Ca7Rh2Au2 [Imm2] was studied in r²SCAN, where its width of the photon-energy range with hyperbolic dispersion equals 0.00 eV and its average interband ε₂ between 800 and 2500 nm equals 33.
ordered In3.5Ga1.5Sn [P2/m] was studied in r²SCAN, where its CIE L* equals 91, its a* value equals 0.00, its b* coordinate in CIELAB colour space equals -1 and its CIELAB chroma C* equals 1.
CO2 [Pbcn] (pressurized to 3 GPa) was studied in LDA, where its orientationally averaged effective hole mass (harmonic average) equals 2.072 m0.
Within r2SCAN+D3(BJ), the (001) surface of Ca3VN3 [Cmcm] (5.0 Å film) is found to have a surface electron affinity of 1.88 eV.
NiCu2Sn4 [R-3m] was studied in MACE-MPA-0 (machine-learned potential), where its c44 equals 32.92 GPa, its Poisson's ratio (Voigt–Reuss–Hill average) equals 0.332, its longitudinal wave speed cL in a polycrystal equals 3.718 km s⁻¹, its polycrystalline transverse sound velocity equals 1.865 km s⁻¹ and its θD^el equals 228.9 K.
Within revPBE0, Ga4BAs5 [I-4m2] (uniaxial strain ∥ [100]: -1%) is found to have a theoretical band gap Eg of 1.83 eV.
Ta3NbAsBi3 [Cm] was studied in PET-OMAD-S (machine-learned potential) (remark: without LO-TO splitting), where its highest Γ-point phonon frequency equals 274 cm^-1.
Within r2SCAN+rVV10, La5CuBi3 [P63/mcm] is found to have an axial strain εa (%) at a volume strain of 1% of 0.26 and a Δc/c (%) per 1% ΔV/V of 0.48.
SrIrIn3Ga [Pmma] was studied in r²SCAN, where its gallium 4s occupation number per atom equals 1.1, its Ga 4s-band center vs. EF (occupied states) equals -6.67 eV, its gallium 4p occupation number per atom equals 2.1 and its Ga 4p-band center vs. EF (occupied states) equals -3.83 eV.
ordered La3SbSe1.5S0.5 [C2/m] was studied in r2SCAN+rVV10, where its density of states at the Fermi level with spin-orbit coupling equals 0.42 per eV per atom.
Ba3Al(BO3)3 [R-3] was studied in r²SCAN, where its K0 equals 97 GPa.
Within r²SCAN, the (111) surface of LaNiGe2 [Cmcm] (no spin) is found to have a specific surface energy of 1.16 J m⁻².
Within r²SCAN, Sr3Pt2O6 [C2/c] (evaluated at temperature T = 600 K) is found to have a lattice thermal conductivity (kL) of 2.5 W/mK, an isotopically pure κph of 2.5 W/mK, a lattice thermal conductivity including grain-boundary scattering (100 nm grains) of 2.1 W/mK, a lattice thermal diffusivity of 0.91 mm²/s, a volumetric specific heat at constant volume of 2.71 MJ/(m³ K) and a heat-capacity-weighted anharmonic phonon linewidth as a percentage of frequency of 3.3.
Zr2Pt [Pnma] was studied in r²SCAN, where its mean Bader charge on zirconium atoms equals 1.44 e and its mean Bader charge on platinum atoms equals -2.89 e.
Lu substituting for Sr in Sr2VNbO6 [C2/m] (1 in 6) was studied in HSE, where its N(E) within ~0.4 eV of EF equals 0.040 states/eV per atom, its spin polarization near EF equals 82.48 %, its total spin moment ms of the cell equals 7 μ_B and its largest local magnetic moment (spin contribution) equals 1.917 μ_B.
Within rVV10, a free-standing 2D crystal of ordered ZrS1.75Se0.25 [Cm] (3-layer slab) is found to have a theoretical Eg (direct) of 0.944 eV.
Within GGA-PBEsol, SeO2 [P212121] is found to have a static dielectric constant κ of 13.6.
Hf4BiSbAs2 [P-6m2] was studied in r²SCAN, where its principal component of the electric field gradient at the bismuth site equals -7.73 ×10²¹ V/m², its EFG asymmetry parameter η at the Bi site equals 0.00, its modulus of the bismuth nuclear quadrupole coupling e²Qq/h equals 78.9 MHz, its highest-frequency Bi NQR line equals 13.1 MHz, its principal component of the electric field gradient at the antimony site equals -3.61 ×10²¹ V/m² and its EFG asymmetry parameter η at the Sb site equals 0.00.
Ca6Zn2In [Immm] was studied in r2SCAN+rVV10, for the best-conducting or the mean polarisation (remark: above a zero of ε1 at 0.57 eV that is too damped to count), where its energy of the lowest-lying plasmon mode for the most conducting or the mean polarization equals 10.19 eV.
Within r²SCAN, Sc3ZrO [Cm] is found to have a stiffness coefficient c11 of 166 GPa, a stiffness coefficient c12 of 51.1 GPa, a stiffness coefficient c13 of 50.8 GPa, a stiffness coefficient c22 of 160 GPa, a stiffness coefficient c23 of 60.7 GPa and a stiffness coefficient c33 of 157 GPa.
Within r²SCAN, Ti5WIn2 [I4/mmm] is found to have a mean atomic volume of 17.8 A^3/atom.
Within r2SCAN with HSE06 band edges, Mg_i in Mg3Al14O24 [Cm] (defect formation energy minimized over growth conditions) is found to have a ΔHf (EF = E_VBM + Eg/2) of -2.28 eV.
MgSc3Co2 [P4/mmm] was studied in r²SCAN, where its lowest optical phonon frequency at Γ (imaginary shown as negative) equals 101.3 cm^-1.
Nb5Fe [P4/mmm] (+1.6% equibiaxial strain in (001), other strain components zero) was studied in MACE-MPA-0 (machine-learned potential), where its lowest optical phonon frequency at Γ (imaginary shown as negative) equals 59.73 cm^-1.